DFT results

Calculations on LaMg$_8$Zn$_4$ (space group I4/mmm) with r2SCAN meta-GGA yield a ρ (I ∥ a) at 300 K of 20 uOhm cm and a resistivity ρ$_c$ at T = 300 K of 9.0 uOhm cm.
With r2SCAN meta-GGA, we obtain for ScTe2 (space group Immm) a ρ (I ∥ a) at 300 K of 100 uOhm cm, an electrical resistivity along the b axis at 300 K of 16 uOhm cm and a resistivity ρ$_c$ at T = 300 K of 550 uOhm cm.
With PBEsol + SOC, we obtain for Ca$_3$PtAl$_3$Ge$_2$ (space group P$\bar{6}$2m) a ρ (I ∥ a) at 300 K of 27 uOhm cm and a resistivity ρ$_c$ at T = 300 K of 40 uOhm cm.
With r2SCAN meta-GGA, we obtain for Mg$_4$AuIn$_2$ (space group I4/mmm) a ρ (I ∥ a) at 300 K of 6.6 uOhm cm and a resistivity ρ$_c$ at T = 300 K of 12 uOhm cm.
With PBEsol + SOC, we obtain for CaAu4Cd2 (space group I4/mmm) a ρ (I ∥ a) at 300 K of 12 uOhm cm and a resistivity ρ$_c$ at T = 300 K of 17 uOhm cm.
Calculations on La$_2$IrPt$_3$Al$_4$ (space group P$\bar{4}$m2) with PBEsol + SOC yield a ρ (I ∥ a) at 300 K of 42 uOhm cm and a resistivity ρ$_c$ at T = 300 K of 110 uOhm cm.
Calculations on Ca$_2$Pt$_3$CuSi$_4$ (space group P$\bar{4}$m2) with r2SCAN meta-GGA yield a ρ (I ∥ a) at 300 K of 22 uOhm cm and a resistivity ρ$_c$ at T = 300 K of 76 uOhm cm.
Calculations on LuPtIn (space group P$\bar{6}$2m) with r2SCAN meta-GGA yield a ρ (I ∥ a) at 300 K of 54 uOhm cm and a resistivity ρ$_c$ at T = 300 K of 21 uOhm cm.
With r2SCAN meta-GGA, we obtain for TmZn$_{12}$ (space group I4/mmm) a ρ (I ∥ a) at 300 K of 13 uOhm cm and a resistivity ρ$_c$ at T = 300 K of 7.1 uOhm cm.
With r2SCAN meta-GGA, we obtain for Sr$_2$Pd$_4$ZnSi$_3$ (space group P$\bar{4}$m2) a ρ (I ∥ a) at 300 K of 35 uOhm cm and a resistivity ρ$_c$ at T = 300 K of 56 uOhm cm.